Computed values

formula	space group	case	theory	remark	thermoelectric power at 900 K and a carrier density of 1e+18 cm⁻³ [μV/K]	thermoelectric power at 900 K and a carrier density of 1e+19 cm⁻³ [μV/K]	thermoelectric power at 900 K and a carrier density of 1e+20 cm⁻³ [μV/K]	thermoelectric power at 900 K and a carrier density of 1e+21 cm⁻³ [μV/K]
CsO8V3	P2_1/m	free carriers (electrons)	HSE06 with spin–orbit coupling	-	-730	-531	-333	-136
CaSe4SnSr2	P2/m	free carriers (electrons)	r2SCAN with spin–orbit coupling	-	-677	-479	-285	-117
CaO6SiTe	P312	free carriers (electrons)	r2SCAN with spin–orbit coupling	-	-572	-375	-189	-59
BiInS3	P2_1/m	hole-type charge carriers	r2SCAN with spin–orbit coupling	The undoped crystal's own electrons and holes change the coefficient by 10 μV/K or more up to 10¹⁸ per cm³ at 900 K, and the second set's often at heavier doping and lower temperature too. Those values hang on the gap, and on giving electrons and holes the same relaxation time. r2SCAN usually makes a gap too narrow. HSE06 gives these bands a gap of 1.39 eV	641	563	367	171
H2O7Ti3	C2/m	free carriers (electrons)	HSE06 with spin–orbit coupling	-	-769	-571	-372	-176
Ba2BrN	R-3m	free carriers (electrons)	r2SCAN with spin–orbit coupling	The undoped crystal's own electrons and holes change the coefficient by 10 μV/K or more up to 10¹⁸ per cm³ at 900 K, and the second set's often at heavier doping and lower temperature too. Those values hang on the gap, and on giving electrons and holes the same relaxation time. r2SCAN usually makes a gap too narrow. HSE06 gives these bands a gap of 1.90 eV	-662	-478	-283	-112
C2Cs2Pt	P-3m1	hole-type charge carriers	HSE06 with spin–orbit coupling	-	734	536	336	130
AgAlP2S6	C2	electrons	r2SCAN with spin–orbit coupling	-	-629	-434	-258	-152